DFT results

vertical LaOBr/SiH heterostructure of monolayers
functional: HSE06 with r2SCAN's spin-orbit shift
calculated lower sheet's gap: 2.91 eV
calculated upper sheet's gap: 5.54 eV

vertical WSe$_2$/CdI$_2$ heterostructure of monolayers
functional: HSE06 with r2SCAN's spin-orbit shift
calculated lower sheet's gap: 3.12 eV
calculated upper sheet's gap: 1.72 eV